Calculated properties

formula  theory  n-type Seebeck coefficient S (n = 10²¹ cm⁻³, T = 600 K, τ⁻¹ ∝ DOS) [uV/K]  Seebeck coefficient α with DOS-proportional scattering at a p-type doping level of 10²¹ cm⁻³ and 600 K [uV/K]
vacancy-ordered double perovskite Rb₂PdCl₆  scattering in proportion to the density of states in r2SCAN with spin-orbit coupling  -35  168